Simulation summary

[PBEsol] NbTaCN (P3m1): cell volume V = 42.72 Å³, number of atoms in the cell = 4
[HSE06+D3] CS2 (Pbcn): conventional cell volume (Z = 4) = 364.0 Å³
[r²SCAN] HfGeS (P4/nmm): cell volume = 104.2 Å³, number of atoms in the cell = 6
[r²SCAN] CaCO3 (Pna21): unit cell volume (20 atoms) = 240.4 Å³
[r²SCAN] Ga9Co3Y2 (Cmcm): unit cell volume = 862.4 Å³, number of formula units Z = 4
[rev-vdW-DF2] rock-salt SnTe (Fm-3m): volume of the conventional unit cell (Z = 4) = 270.5 Å³
[r²SCAN] BiPdLa (P6_3mc): cell volume V (Z = 2) = 158.7 Å³
[r²SCAN] Bi2MgO5 (Pbca): unit-cell volume (64 atoms) = 893.4 Å³
[PBE0] CaHgO2 (R-3m): unit cell volume (hexagonal axes, 12 atoms) = 209.3 Å³
[HSE06] HgKBr3 (Pm-3m): cell volume V = 172.3 Å³, number of formula units Z = 1
[MACE-MPA-0 (machine-learned potential)] AlGaN2 (P3m1): volume of the unit cell = 134.3 Å³, number of formula units Z = 3
[r²SCAN] GaFe (P4/mmm): conventional cell volume (2 atoms) = 26.08 Å³